Calculated properties

Ba₃SrZr₄O₁₂ [I4/mmm] by r2SCAN+rVV10 → magnetic moment 0.00 μB per formula unit